{"formula": "Sc2Rh6B (111)", "sg": "Fm-3m", "xc": "r2SCAN", "surface energy [J/m²]": 2.25}
{"formula": "RbK2CuF6", "sg": "P2_1/c", "xc": "r2SCAN", "average atomic basin volume of rubidium from Bader analysis [Å³]": 25.0, "average atomic basin volume of potassium from Bader analysis [Å³]": 19.9, "average atomic basin volume of copper from Bader analysis [Å³]": 7.0, "average atomic basin volume of fluorine from Bader analysis [Å³]": 16.1}
{"formula": "Fm-3m HfB12(110) on Cmc21 Si2N2O(110)", "xc": "r2SCAN+rVV10", "minimum interfacial distance [angstrom]": 1.52, "interface dipole [eV]": 0.434}
{"formula": "Y2CoMnO6", "sg": "P21/c", "case": "at 600 K", "xc": "r2SCAN+U", "κ_L along a [W m-1 K-1]": 3.3, "lattice thermal conductivity along [010] [W m-1 K-1]": 3.3, "κ_L,c [W m-1 K-1]": 3.4}
{"formula": "ordered Cd0.25Zn0.75Se", "sg": "P-43m", "xc": "r2SCAN", "number of 4d electrons per cadmium atom in filled states": 10, "DOS-weighted average of E − E_VBM over occupied Cd 4d states [eV]": -7.91, "number of 3d electrons per zinc atom in filled states": 10, "DOS-weighted average of E − E_VBM over occupied Zn 3d states [eV]": -6.36, "number of 4p electrons per selenium atom in filled states": 5.2, "DOS-weighted average of E − E_VBM over occupied Se 4p states [eV]": -2.33}
{"formula": "SrHCl", "sg": "P4/nmm", "case": "holes", "xc": "HSE06 + SOC", "remark": "The holes are so heavy that they may hop rather than move in bands, which the calculation assumes", "thermopower S with 1e+18 carriers/cm³ at 300 K [μV/K]": 776, "thermopower S with 1e+19 carriers/cm³ at 300 K [μV/K]": 578, "thermopower S with 1e+20 carriers/cm³ at 300 K [μV/K]": 379, "thermopower S with 1e+21 carriers/cm³ at 300 K [μV/K]": 175}
{"formula": "Mg(O2)F2", "sg": "C2/m", "xc": "r2SCAN+rVV10", "elastic stiffness C11 [GPa]": 99.5, "elastic stiffness C12 [GPa]": 22.0, "elastic stiffness C13 [GPa]": 6.3, "elastic stiffness C22 [GPa]": 94.8, "elastic stiffness C23 [GPa]": 7.0, "elastic stiffness C33 [GPa]": 21.4}
{"formula": "YTaN2 (112)", "sg": "Pnma", "xc": "r2SCAN", "surface energy [J/m²]": 1.69}
{"formula": "Ti2Cr4Ga3C3", "sg": "C2/c", "xc": "r2SCAN", "DOS at E_F [per eV per atom]": 0.40}
{"formula": "BAsO3", "sg": "P2_1/c", "xc": "r2SCAN+rVV10 and r2SCAN", "wavenumber of the most intense infrared band [cm-1]": 1231, "intensity of the strongest infrared line [km/mol]": 1313, "infrared intensity sum [km/mol]": 4626, "largest ω_LO among the polar modes [cm-1]": 1414}
{"formula": "ZnPd2AuO6", "sg": "Cmmm", "xc": "r2SCAN", "density [g/cc]": 8.31}
{"formula": "Rb2AgSbS4", "sg": "P2_1/c", "case": "121Sb Mössbauer spectrum", "xc": "r2SCAN+rVV10", "Sb isomer shift relative to InSb [mm/s]": 2.42, "Sb quadrupole coupling constant [mm/s]": -1.44, "principal EFG component V_zz at the Sb site [×10²¹ V/m²]": 3.28, "Sb quadrupolar asymmetry parameter η_Q": 0.70}